ScFe10Si2 (space group Immm) by PBEsol => mean spin polarisation of the phonon-limited current 71 %, largest phonon-limited transport spin polarisation along any direction 76 %, absolute value of the average spin polarisation of the phonon-limited current 71 %, lowest principal resistivity ρ_min at 300 K (phonon scattering only) 44.05 μΩ·cm